Calculated properties

r²SCAN run on HgZn2S3 (#43) finished: bulk modulus = 71 GPa
r²SCAN run on Ba2PdCuN (#123) finished: bulk modulus = 59 GPa